According to a learned potential, GeSiTe glass (atomic ratio Ge:Si:Te = 29:9:62) has a density of 5.018 g/cm³, a number density of 29.426 atoms/nm³ and a mean coordination of 2.819.

According to DFT (r2SCAN), Mg4HfAu5 in P4/mmm, tetragonal has a shear modulus of 36.0 GPa, a Young's modulus of 96.3 GPa, a Poisson ratio of 0.34, a density of 11.7 g/cm³, a hydrostatic bulk modulus of 99.1 GPa and a universal anisotropy index of 2.0.

According to DFT (r2SCAN), LaRhSn3 in P2/m, monoclinic has a volume of 25.7 Å³/atom.

According to DFT (r2SCAN), AuSn4 in I41/a, tetragonal has a states at Fermi level with spin-orbit coupling of 0.46 per eV per atom.

According to DFT (r2SCAN), LaCo2Ni3 in Pmma, orthorhombic has a states at the Fermi level of 0.62 per eV per atom.

According to BLYP, SrMg2SnSi in I4mm, tetragonal has a formation energy of -0.38 eV/atom.

According to DFT (r2SCAN), rock-salt GaTe in Fm-3m has a states at the Fermi level per eV per atom of its element (Ga 4s) of 0.24, a states at the Fermi level per eV per atom of its element (Ga 4p) of 0.16, a states at the Fermi level per eV per atom of its element (Te 5s) of 0.017 and a states at the Fermi level per eV per atom of its element (Te 5p) of 0.31.

According to r2SCAN+U, NdMn3V4O12 in R-3, rhombohedral has an effective density of valence states at 300 K of 8.7e+20 per cm³, a distance to the next valence band of its spin of 0.00 eV and a distance to the valence top of the other spin of 2.45 eV.

According to DFT (r2SCAN), Zr3Pd4Zn4 in Immm, orthorhombic has a unscreened plasma energy of free electrons of 4.21 eV, a least unscreened plasma energy over polarisations of 2.63 eV, a lowest plasmon of 12.65 eV, a plasmonic quality −ε1/ε2 at 633 nm of 0.40, a sunlight absorbed by an opaque piece of 36 % and a daylight through a 10 nm film of 26 %.

At the DFT (r2SCAN) level, Ti2CoAl3 in R-3m, rhombohedral (under 4 GPa) shows a change in volume of -2.617 %.

At the DFT (r2SCAN) level, Pt2Ge in I4/mmm, tetragonal shows a bulk modulus of 198 GPa.

According to DFT (r2SCAN), Cr6CN3 in P1, triclinic has a plasma frequency of 1.07 eV, a rms Fermi velocity of 1.41 ×10⁵ m/s, a resistivity times mean free path of 64.9 ×10⁻¹⁶ Ω m², a lowest plasma frequency of 0.76 eV, a highest plasma frequency of 1.41 eV and a resistivity times mean free path along best axis of 38.6 ×10⁻¹⁶ Ω m².